First-principles data

With r²SCAN, we obtain for Bi2WO6 (Pca21) an electric field gradient Vzz at W of -38.8 ×10²¹ V/m² and a ηQ(W) of 0.34.
Calculations on Na3UV2S6 (C2/m) with r²SCAN yield a U atomic magnetic moment μ(U) of 1.76 μ_B and a V atomic magnetic moment μ(V) of 2.22 μ_B.
With MACE-MPA-0+D3(BJ) (machine-learned potential), we obtain for SrCaW2O8 (I-4) a G_VRH of 19.62 GPa, an E_VRH of 53.95 GPa, a highest zone-center phonon frequency of the computed cell of 864.9 cm^-1, a mixing enthalpy with respect to I41/a SrWO₄ and I41/a CaWO₄ of 8.284 meV atom⁻¹, a Poisson's ratio (Hill) of 0.375 and a longitudinal wave speed cL in a polycrystal of 4.016 km s⁻¹.
With r²SCAN, we obtain for CaIrGe (Pnma) a NN Ir–Ge separation of 2.51 Å and a NN Ca–Ge separation of 3.00 Å.
Calculations on K₂CuTaSe₄ (Fddd) with HSE yield a calculated band-gap energy of 2.88 eV.
Calculations on VO₂ (Pca2₁) with r2SCAN + SOC yield a net spin magnetization of 0.40 T.
Calculations on alpha-nitrogen (N) (-3.6% [110] uniaxial strain, lateral dimensions fixed) with rev-vdW-DF2 (remark: doubtful) yield a harmonic mean of the directional hole effective masses of 6.760 m_e.
With r²SCAN, we obtain for Cs₃Na₂YF₉ (P3̄m1) a NN Y–F separation of 2.17 Å, a NN Na–F separation of 2.26 Å and a NN Cs–F separation of 3.13 Å.
Calculations on VNb3C2N2 (P3m1) with HSE yield an elastic constant C33 of 845.1 GPa, an elastic constant C44 of 120.7 GPa, a Poisson's ratio (Hill) of 0.271, a longitudinal wave speed cL in a polycrystal of 8.477 km s⁻¹, a transverse wave speed cT in a polycrystalline solid of 4.752 km s⁻¹ and a θD from elastic constants of 720.3 K.
Calculations on Mn₃Cr₃Sn₂O₁₆ (Cm) with r2SCAN+U yield a me* along b of 8.0 m_e and an electron mass in a direction 2° away from the perpendicular to the b–c plane of 13 m_e.
Calculations on Pt2In2Ga (Immm) with r²SCAN yield a volume-specific absorption cross-section σ_abs/V of a small sphere in H₂O (400–700 nm) of 20 μm²/μm³ and a volume-specific absorption cross-section σ_abs/V of a small sphere in H₂O (700–1350 nm) of 6.7 μm²/μm³.
With r²SCAN, we obtain for MoGa₂B (P1̄) a heat of formation of -0.25 eV per atom.
Calculations on Y₅Te₇ (C2/m) with r²SCAN yield a heat of formation of -1.65 eV per atom.
Calculations on FeF₄ (P2₁/c) with r2SCAN+U+rVV10 yield a bulk modulus K of 30 GPa.
With HSE, we obtain for Na₂MgS₂ (Ibam) a calculated band-gap energy of 3.81 eV.
Calculations on the (101̄4) surface plane of Pb₂TeSe (R3̄m) with r2SCAN+rVV10 yield a γ_surf of 0.36 J/m^2.
Calculations on Sr₂PtAuAl₄ (Amm2) with r²SCAN yield a heat of formation of -0.73 eV per atom.
In experiments on unstrained HfS2 (P-3m1), the band gap is 1.96 eV. With QSGW, we obtain for CdI2-type HfS₂ (+3% uniaxial deformation along [11̄00]) a calculated band-gap energy of 2.29 eV.
Calculations on BaSi(PO₄)₂ (C2/m) with r²SCAN yield an elastic constant C44 of 57.9 GPa, an elastic constant C55 of 52.7 GPa, an elastic constant C66 of 67.7 GPa, an elastic constant C15 of -28.4 GPa, an elastic constant C25 of -9.7 GPa and an elastic constant C35 of -11.9 GPa.
With r2SCAN+rVV10, we obtain for TeSe₅ (C2) (remark: without LO-TO splitting) a top zone-centre optical mode of 230 cm^-1.
With r2SCAN+U, we obtain for NiGaAlO₄ (Imma) an electron effective mass along the a axis of 0.32 m_e, a me* along c of 0.35 m_e and a me* along b of 0.39 m_e.
With r²SCAN, we obtain for Ir₃Sn₂Pb (R32) a density of states N(E) averaged over approximately EF ± 0.4 eV of 0.434 states/eV per atom, a highest zone-center phonon frequency of the computed cell of 191.4 cm^-1 and a mixing enthalpy with respect to P63/mmc IrSn and P63/mmc IrPb of 2.080 meV atom⁻¹.
With r²SCAN, we obtain for Ti4GeSi3 (P21/m) an αV/3 at 100 K of 3.6 ppm/°C, an αV/3 at 200 K of 7.2 ppm/°C, an αV/3 at 300 K of 8.6 ppm/°C, an αV/3 at 400 K of 9.2 ppm/°C, an αV/3 at 500 K of 9.5 ppm/°C and an αV/3 at 700 K of 9.8 ppm/°C.
Calculations on Sm₅Si₃C (P6₃/mcm) with r²SCAN yield an intraband plasma frequency of 1.75 eV, a Fermi-surface rms average of vF of 1.78 ×10⁵ m/s, a resistivity–mean free path product (ρλ) of 32.3 ×10⁻¹⁶ Ω m², a minimum plasma energy ħω_p of 1.02 eV, a maximum plasma frequency of 2.66 eV and a ρλ along the most favorable axis of 15.1 ×10⁻¹⁶ Ω m².